## In2ThLa5 (space group P4/mmm)
r2SCAN results
remark: the magnetic order is undecided
total spin moment: 0.61 μB per formula unit

## Pt3Ni3Co4 (space group Cmmm)
r2SCAN results
remark: another spin order may be lower
magnetic moment: 11.26 μB per formula unit

## Nb2Ca3O8 (space group I41/a)
HSE06 results
total spin moment per formula unit: 0.00 μB

## Ba4O3(OH)2 (space group P-3m1)
r2SCAN results
total spin moment: 0.00 μB per formula unit

## HfTe2 (space group Fd-3m)
r²SCAN+rVV10 results
magnetic moment per formula unit: 0.00 μB

## Zr2Se3 (space group R-3)
r2SCAN results
magnetic moment: 0.00 μB/formula unit

## Zn3Ho2Ca (space group P4/mmm)
r2SCAN results
remark: 4f moments left out
net moment per formula unit: 0.00 μB

## L10 MnIr
rSCAN results
total spin moment: 0.00 μB per formula unit